Simulation summary

Calculations on a nearest-neighbor Vac$_\text{Sn}$–Vac$_\text{O}$ pair in cassiterite (tin dioxide) with HSE06 (remark: v_O–v_Sn(+2) can rearrange into a lower defect; the host may rearrange around v_O–v_Sn(+2); a lower state of v_O–v_Sn(+2) may be missing; the host may rearrange around v_O–v_Sn(+1); v_O–v_Sn can rearrange into a lower defect) yield a transition level above valence band (+2/+1) of 1.05 eV and a transition level below conduction band (+2/+1) of 1.79 eV.

With HSE06, we obtain for Ca$_\text{La}$ in hexagonal lanthana (remark: further charges may be stable) a transition level above valence band (+1/-1) of 1.24 eV and a transition level below conduction band (+1/-1) of 4.04 eV.

Calculations on Co$_\text{Sc}$ in orthorhombic CaSc$_2$S$_4$ (Pnma) (4c site (0.09, 0.25, 0.9)) with HSE06 yield a transition level above valence band (+1/0) of 0.09 eV, a transition level below conduction band (+1/0) of 2.18 eV, a transition level above valence band (0/-1) of 0.33 eV and a transition level below conduction band (0/-1) of 1.94 eV.

Calculations on O$_\text{As}$ in orthorhombic CdGeAsP (I2$_1$2$_1$2$_1$) with r2SCAN with HSE06 band edges yield a transition level above valence band (+1/-1) of 0.51 eV and a transition level below conduction band (+1/-1) of 0.54 eV.